According to r2SCAN, CaAg2Ge2 (I4/mmm) has an electron-phonon coupling strength of 0.30, a Σλ_ν/λ for the three lowest phonon branches (ν = 1–3) of 27 %, a superconducting critical temperature T_c of 0.00 K, a T_c^aniso of 0.00 K, an electronic specific heat coefficient γ including electron-phonon enhancement of 4.1 mJ/(K² mol of formula units) and a N_↑(E_F) + N_↓(E_F) of 0.27 per eV per atom. According to r2SCAN, ruthenium monosilicide (Immm) has an electron-phonon coupling strength of 0.30, a Σλ_ν/λ for the three lowest phonon branches (ν = 1–3) of 49 %, a superconducting critical temperature T_c of 0.00 K, a T_c^aniso of 0.00 K, an electronic specific heat coefficient γ including electron-phonon enhancement of 2.2 mJ/(K² mol of formula units) and a N_↑(E_F) + N_↓(E_F) of 0.36 per eV per atom. According to r2SCAN, Sr2Cu3AlGe4 (P-4m2) has an electron-phonon coupling strength of 0.35, a Σλ_ν/λ for the three lowest phonon branches (ν = 1–3) of 21 %, a superconducting critical temperature T_c of 0.00 K, a T_c^aniso of 0.00 K, an electronic specific heat coefficient γ including electron-phonon enhancement of 9.1 mJ/(K² mol of formula units) and a N_↑(E_F) + N_↓(E_F) of 0.29 per eV per atom. At the r2SCAN level, Dy1 Pt2 Si1 (Pnma) shows an electron-phonon coupling strength of 0.48, a Σλ_ν/λ for the three lowest phonon branches (ν = 1–3) of 26 %, a critical temperature for superconductivity with the 4f electrons treated as nonmagnetic of 0.64 K, an anisotropic-gap critical temperature with the 4f electrons treated as non-magnetic of 0.71 K, a critical temperature T_c from McMillan's formula with 4f magnetism ignored of 0.77 K and a superconducting transition temperature from the Allen–Dynes equation without 4f moments of 0.79 K.